{"formula": "Au₅Mg₂Ge", "sg": "Cmmm", "xc": "r²SCAN", "V_zz(Mg) [×10²¹ V/m²]": -0.29, "quadrupole asymmetry parameter for magnesium": 0.70, "Mg quadrupolar coupling constant C_Q (absolute value) [MHz]": 1.41, "highest-frequency Mg NQR line [MHz]": 0.392, "V_zz(Ge) [×10²¹ V/m²]": 4.80, "quadrupole asymmetry parameter for germanium": 0.65}
{"formula": "ordered LaMg₀.₅Zn₁.₅Pd₂", "sg": "P4̄m2", "xc": "r²SCAN", "V_zz(La) [×10²¹ V/m²]": 1.86, "quadrupole asymmetry parameter for lanthanum": 0.51, "La quadrupolar coupling constant C_Q (absolute value) [MHz]": 9.26, "highest-frequency La NQR line [MHz]": 1.93, "V_zz(Mg) [×10²¹ V/m²]": -0.13, "quadrupole asymmetry parameter for magnesium": 0.00}
{"formula": "Zr₂FeSrN₄", "sg": "Cmcm", "xc": "r²SCAN", "V_zz(Sr) [×10²¹ V/m²]": -4.80, "quadrupole asymmetry parameter for strontium": 0.08, "Sr quadrupolar coupling constant C_Q (absolute value) [MHz]": 35.4, "highest-frequency Sr NQR line [MHz]": 5.90, "V_zz(Fe) [×10²¹ V/m²]": 4.40, "quadrupole asymmetry parameter for iron": 0.54}
{"formula": "Pd₂LaGeSi", "sg": "I4mm", "xc": "r²SCAN", "V_zz(Si) [×10²¹ V/m²]": 2.43, "quadrupole asymmetry parameter for silicon": 0.00}
{"formula": "C₂₀H₁₄I₂N₄O₂", "sg": "P1̄", "xc": "r²SCAN+rVV10", "V_zz(O) [×10²¹ V/m²]": -14.0, "quadrupole asymmetry parameter for oxygen": 0.36, "O quadrupolar coupling constant C_Q (absolute value) [MHz]": 8.67, "highest-frequency O NQR line [MHz]": 2.54, "V_zz(I) [×10²¹ V/m²]": 135, "quadrupole asymmetry parameter for iodine": 0.01}
{"formula": "ScPd₃O₆", "sg": "Cmmm", "xc": "r²SCAN", "V_zz(Sc) [×10²¹ V/m²]": 2.80, "quadrupole asymmetry parameter for scandium": 0.78, "Sc quadrupolar coupling constant C_Q (absolute value) [MHz]": 14.9, "highest-frequency Sc NQR line [MHz]": 2.99}
{"formula": "CaAg₂Se₂O₆", "sg": "C2/m", "xc": "r²SCAN", "V_zz(Se) [×10²¹ V/m²]": -32.9, "quadrupole asymmetry parameter for selenium": 0.11}
{"formula": "CuAg₂SiS₄", "sg": "I4̄", "xc": "r²SCAN", "V_zz(S) [×10²¹ V/m²]": 8.33, "quadrupole asymmetry parameter for sulfur": 0.17, "S quadrupolar coupling constant C_Q (absolute value) [MHz]": 14.0, "highest-frequency S NQR line [MHz]": 7.02}
{"formula": "In₇Pd₂Sc", "sg": "I4/mmm", "xc": "r²SCAN", "V_zz(Sc) [×10²¹ V/m²]": -0.63, "quadrupole asymmetry parameter for scandium": 0.00, "Sc quadrupolar coupling constant C_Q (absolute value) [MHz]": 3.35, "highest-frequency Sc NQR line [MHz]": 0.718, "V_zz(Pd) [×10²¹ V/m²]": -1.23, "quadrupole asymmetry parameter for palladium": 0.00}
{"formula": "La₆O₈Se", "sg": "R3̄", "xc": "r²SCAN", "V_zz(La) [×10²¹ V/m²]": 13.0, "quadrupole asymmetry parameter for lanthanum": 0.46, "La quadrupolar coupling constant C_Q (absolute value) [MHz]": 64.8, "highest-frequency La NQR line [MHz]": 13.6, "V_zz(Se) [×10²¹ V/m²]": -3.85, "quadrupole asymmetry parameter for selenium": 0.00}
{"formula": "Ca2Au4Zn3Al", "sg": "P-4m2", "xc": "r²SCAN", "V_zz(Ca) [×10²¹ V/m²]": 0.91, "quadrupole asymmetry parameter for calcium": 0.10, "Ca quadrupolar coupling constant C_Q (absolute value) [MHz]": 0.901, "highest-frequency Ca NQR line [MHz]": 0.193, "V_zz(Al) [×10²¹ V/m²]": -0.63, "quadrupole asymmetry parameter for aluminum": 0.00}
{"formula": "IrMoTa₂", "sg": "P4/mmm", "xc": "r²SCAN", "V_zz(Mo) [×10²¹ V/m²]": -6.14, "quadrupole asymmetry parameter for molybdenum": 0.00}
{"formula": "Zn₃RhLa₂", "sg": "Pmm2", "xc": "r²SCAN", "V_zz(Rh) [×10²¹ V/m²]": 11.4, "quadrupole asymmetry parameter for rhodium": 0.40}
{"formula": "SrRh2Al3", "sg": "Cmcm", "xc": "r²SCAN", "V_zz(Sr) [×10²¹ V/m²]": -5.28, "quadrupole asymmetry parameter for strontium": 0.82, "Sr quadrupolar coupling constant C_Q (absolute value) [MHz]": 38.9, "highest-frequency Sr NQR line [MHz]": 6.12, "V_zz(Rh) [×10²¹ V/m²]": -11.4, "quadrupole asymmetry parameter for rhodium": 0.12}
{"formula": "BeAgKCl₄", "sg": "P2₁/m", "xc": "r²SCAN+rVV10", "V_zz(K) [×10²¹ V/m²]": -0.92, "quadrupole asymmetry parameter for potassium": 0.36, "K quadrupolar coupling constant C_Q (absolute value) [MHz]": 1.34, "highest-frequency K NQR line [MHz]": 0.682, "V_zz(Ag) [×10²¹ V/m²]": -3.75, "quadrupole asymmetry parameter for silver": 0.36}
{"formula": "CaGeS2", "sg": "Pmc21", "xc": "r²SCAN", "V_zz(Ca) [×10²¹ V/m²]": 1.83, "quadrupole asymmetry parameter for calcium": 0.50, "Ca quadrupolar coupling constant C_Q (absolute value) [MHz]": 1.81, "highest-frequency Ca NQR line [MHz]": 0.377, "V_zz(Ge) [×10²¹ V/m²]": -13.1, "quadrupole asymmetry parameter for germanium": 0.06}
{"formula": "CsPO₃", "sg": "Pnma", "xc": "r²SCAN", "V_zz(Cs) [×10²¹ V/m²]": 8.70, "quadrupole asymmetry parameter for cesium": 0.03, "Cs quadrupolar coupling constant C_Q (absolute value) [MHz]": 0.721, "highest-frequency Cs NQR line [MHz]": 0.155, "V_zz(P) [×10²¹ V/m²]": -8.51, "quadrupole asymmetry parameter for phosphorus": 0.53}
{"formula": "Ti2Rh2Cu2InAl", "sg": "P-4m2", "xc": "r²SCAN", "V_zz(Rh) [×10²¹ V/m²]": -2.06, "quadrupole asymmetry parameter for rhodium": 0.23, "V_zz(Cu) [×10²¹ V/m²]": -0.52, "quadrupole asymmetry parameter for copper": 0.82, "Cu quadrupolar coupling constant C_Q (absolute value) [MHz]": 2.75, "highest-frequency Cu NQR line [MHz]": 1.52}
{"formula": "Cu₆Sr₂P₃", "sg": "P6̄2m", "xc": "r²SCAN", "V_zz(Sr) [×10²¹ V/m²]": 0.60, "quadrupole asymmetry parameter for strontium": 0.00, "Sr quadrupolar coupling constant C_Q (absolute value) [MHz]": 4.40, "highest-frequency Sr NQR line [MHz]": 0.734, "V_zz(P) [×10²¹ V/m²]": 1.27, "quadrupole asymmetry parameter for phosphorus": 0.38}
{"formula": "In₃Tm₅", "sg": "P6₃/mcm", "xc": "r²SCAN", "V_zz(In) [×10²¹ V/m²]": 15.6, "quadrupole asymmetry parameter for indium": 0.28, "In quadrupolar coupling constant C_Q (absolute value) [MHz]": 291, "highest-frequency In NQR line [MHz]": 48.2}
{"formula": "In₇Mg₂Sr₃", "sg": "R3̄m", "xc": "r²SCAN", "V_zz(Mg) [×10²¹ V/m²]": -0.70, "quadrupole asymmetry parameter for magnesium": 0.00, "Mg quadrupolar coupling constant C_Q (absolute value) [MHz]": 3.36, "highest-frequency Mg NQR line [MHz]": 1.01}
{"formula": "Pd₂Hf₂Ge", "sg": "P4/mbm", "xc": "r²SCAN", "V_zz(Hf) [×10²¹ V/m²]": -21.1, "quadrupole asymmetry parameter for hafnium": 0.98, "Hf quadrupolar coupling constant C_Q (absolute value) [MHz]": 1717, "highest-frequency Hf NQR line [MHz]": 330, "V_zz(Pd) [×10²¹ V/m²]": -5.43, "quadrupole asymmetry parameter for palladium": 0.65}
{"formula": "Pt₂FeZr", "sg": "I4/mmm", "xc": "r²SCAN", "V_zz(Zr) [×10²¹ V/m²]": -2.36, "quadrupole asymmetry parameter for zirconium": 0.00, "Zr quadrupolar coupling constant C_Q (absolute value) [MHz]": 10.1, "highest-frequency Zr NQR line [MHz]": 3.02, "V_zz(Fe) [×10²¹ V/m²]": 6.87, "quadrupole asymmetry parameter for iron": 0.00}
{"formula": "YbPtAs", "sg": "P63/mmc", "xc": "r²SCAN", "V_zz(As) [×10²¹ V/m²]": -9.23, "quadrupole asymmetry parameter for arsenic": 0.01, "As quadrupolar coupling constant C_Q (absolute value) [MHz]": 69.4, "highest-frequency As NQR line [MHz]": 34.7}